| crystal | symmetry | system | observed | theory | remark | result |
|---|---|---|---|---|---|---|
| SnPbS₂ | #166 | - | - | GGA-PBEsol | without LO-TO splitting | highest zone-center phonon 227 cm⁻¹ |
| Cs2AgCuBr6 | Fm-3m | - | - | r²SCAN+rVV10 | - | density 5.21 g/cm³; cohesive energy 2.88 eV/atom; states at Fermi level 0.277 per eV per atom |
| Zr₂CaI₄Cl₂ | #164 | - | - | r²SCAN+rVV10 | - | volume 29.7 Å³ per atom |
| RuRbSe₂ | #15 | - | - | r2SCAN meta-GGA | - | calculated least direct gap 0.36 eV |
| ZrAl₂Te₄Cl₂ | #164 | - | - | r²SCAN+D4 | - | density 4.16 g/cm³; energy above competing phases 25 meV/atom; states at Fermi level 0.03 per eV per atom |
| Sn₂Ca₃Ge₃ | #63 | - | - | r²SCAN+rVV10, from the Fermi surface | - | mean plasma frequency 4.21 eV |
| MoTa₂Ti | #225 | - | - | r²SCAN+rVV10 | - | largest atomic moment 0.70 μB; magnetisation 0.00 T; size of the spin polarisation at Fermi level 0.0 %; lead of parallel spins over the best other order -11.4 meV per magnetic atom |
| berndtite (SnS₂) | #164 | antimony on the tin site, substituted fraction x = 1/9 | SnS2 (P-3m1): band gap 2.2 eV (n-type) | HSE06+D3(BJ) | doubtful | calculated widest gap near the Fermi level 0.367 eV; net spin moment of the cell 1 μB |
| rock-salt MgS(001) slab | #225 | thickness t = 10.4 Å | - | GGA-PBEsol | doubtful: it includes the strain energy of another functional's geometry | surface energy 0.51 J/m² |
| ScNaCs₂F₆ | #225 | - | - | HSE06 hybrid DFT | - | calculated band gap 9.60 eV |
| OsLiP | #129 | - | - | r2SCAN meta-GGA | - | formation energy -0.55 eV per atom |
| Sc4Pb2C | I4/mmm | - | - | r2SCAN meta-GGA | - | formation energy -0.76 eV per atom |